tetragonal La5Al3 [I4/mcm] was studied in DFT (r2SCAN), where its La 5d orbital occupancy per atom equals 2.2, its normalized first moment of the occupied La 5d projected density of states about EF equals -1.31 eV, its La 4f orbital occupancy per atom equals 0.1, its normalized first moment of the occupied La 4f projected density of states about EF equals -0.80 eV, its Al 3p orbital occupancy per atom equals 2.1 and its normalized first moment of the occupied Al 3p projected density of states about EF equals -1.20 eV.